Simulation summary

| formula | symmetry | case | lab value | functional | remark | result |
|---|---|---|---|---|---|---|
| Ge1 O4 Rh1 | #65 | - | - | r2SCAN | - | n(O 2p) per atom summed over filled states 4.9; oxygen 2p band centre (filled states only, Fermi level at zero) -4.23 eV |
| tetragonal Mn2Sb | P4/nmm | - | ordered moment = 3.87 μB (Cu2Sb type, for Mn, M(II) site) | r2SCAN | - | spin contribution to the Mn magnetic moment 4.26 Bohr magnetons |
| Co1 Sn3 Y1 | #107 | - | - | r2SCAN | - | absorption cross section per unit volume of a small sphere in water from 400 to 700 nm 12 μm²/μm³; absorption cross section per unit volume of a small sphere in water from 700 to 1350 nm 3.6 μm²/μm³ |
| Zn3Se2S | Cc | at 300 K | - | r2SCAN | - | frequency at which the normalised accumulated lattice thermal conductivity reaches 50% 38 1/cm; frequency at which the normalised accumulated lattice thermal conductivity reaches 90% 83 1/cm |
| Ag1 In1 Se3 Zn1 | #8 | - | - | r²SCANh | - | calculated band-gap energy 1.0 eV |
| amorphous Hf75Mg25 oxide | - | - | - | r²SCAN+rVV10 | a learned potential made the glass | volumetric mass density 8.39 g/cm3 |
| Er1 Fe2 Si2 | #139 | - | - | r2SCAN | - | electronic DOS at the Fermi energy 0.28 per eV per atom |
| Zr3ZnN | Cmcm | - | - | r2SCAN | - | ħω_p (intraband, unscreened) 3.29 eV; smallest principal value of unscreened ħω_p 1.85 eV; energy of the lowest plasmon mode 15.74 eV; plasmonic figure of merit −ε′/ε″ at 633 nm 0.01; αs (opaque sample) 47 %; fraction of daylight transmitted by a 10-nm-thick film 27 % |